Calculated properties

r2SCAN+rVV10 gives In2Ta3Cl9 (space group C2/m) a DOS effective mass md* of the conduction band of 4.6 m_e, a NC (300 K) of 2.5e+20 cm^-3, a gap to the next-higher conduction band of 0.01 eV, an effective mass of a hole (m*h) of 1.7 m_e, a hole density-of-states effective mass of 1.5 m_e and a valence band effective density of states Nv at room temperature of 4.8e+19 cm^-3.